NdMnReO6 [Pna21] by r²SCAN+U (remark: 4f moments left out) → largest atomic moment 3.97 μB, magnetisation 0.00 T, lead of parallel spins over the best other order -24 meV per magnetic atom
Fe₃Zn [Cmmm] by r2SCAN (remark: the magnetic order is undecided) → largest atomic moment 2.82 μB, magnetisation 0.00 T, size of the spin polarisation at Fermi level 0.0 %, lead of parallel spins over the best other order -2 meV per magnetic atom